compound  symmetry  functional  result
BiMoN3  No. 40  WC  cell volume 312.8 Å³; number of formula units Z 4
alpha-Mg3Sb2  -  BEEF-vdW  cell volume (Z = 1) 135.6 Å³
NaTl-type LiCd  No. 227  PET-OMAD-S (machine-learned potential)  cell volume 287.5 Å³; number of formula units Z 8
CaCrAl11  No. 12  r2SCAN  cell volume 443.0 Å³; number of atoms in the cell 26
Ti3TaCN  No. 38  MACE-MPA-0 (machine-learned potential)  cell volume 156.1 Å³; number of formula units Z 2
Mg2CoAl  P63/mmc  SevenNet-l3i5 (machine-learned potential)  cell volume (8 atoms) 134.4 Å³
BaSrRh6Zn4  P6/mmm  PBEsol  cell volume 208.1 Å³; number of formula units Z 1
ZrAg5  No. 123  PBEsol  cell volume (Z = 1) 104.5 Å³
Sr10In2N3  No. 12  r²SCAN+rVV10  cell volume 1840 Å³; number of atoms in the cell 60
CrWMoO6  No. 149  r2SCAN  cell volume (9 atoms) 94.41 Å³; volume per atom 10.49 Å³
NbSiSb  No. 129  r2SCAN  cell volume (Z = 2) 109.7 Å³
Sn4S6SeTe  No. 160  PBEsol  cell volume (hexagonal axes, 36 atoms) 886.9 Å³
Sr8Sn6SiGe  No. 42  MACE-MPA-0 (machine-learned potential)  cell volume 2137 Å³; number of atoms in the cell 64
C18H24N2O4  P-1  rVV10  cell volume (Z = 1) 408.0 Å³
W5GeSi9  No. 44  PET-OMAD-S (machine-learned potential)  cell volume 405.9 Å³; number of atoms in the cell 30
ZrGeTe  No. 129  PBE+D3(BJ)  cell volume (6 atoms) 125.8 Å³